Calculated properties

Within r2SCAN+rVV10, TaIrTe<sub>2</sub> (P3m1) is found to have a magnetic moment of 0.00 μB/formula unit.

Sn11VO24 (Pmm2) was studied in DFT (PBE), where its magnetic moment equals 0.22 μB/formula unit.

Tl<sub>3</sub>GeTe<sub>3</sub> (P-1) was studied in r2SCAN+rVV10, where its magnetic moment equals 0.00 μB/formula unit.

Within r2SCANh, WFe<sub>15</sub>P<sub>64</sub> (P1) is found to have a magnetic moment of 0.00 μB/formula unit.

Within r2SCAN meta-GGA, NH4PCl4 (C2/m) is found to have a magnetic moment of 0.00 μB/formula unit.

Within r2SCAN+U+rVV10, CoCr<sub>2</sub>Br<sub>6</sub> (Pnnm) is found to have a magnetic moment of 5.00 μB/formula unit.

Sc<sub>6</sub>Pt<sub>2</sub>Be (P-62m) was studied in r2SCAN meta-GGA, where its magnetic moment equals 0.00 μB/formula unit.

Within r2SCAN meta-GGA, Tm<sub>6</sub>TaO<sub>12</sub> (R-3) (remark: 4f moments left out) is found to have a magnetic moment of 1.00 μB/formula unit.